First-principles data

Task: estimate the DFT-PBEsol result for Mo5Sb4 (I4/m, #87).
Answer: N(E) within ~0.2 eV of E_F 0.636 states/eV per atom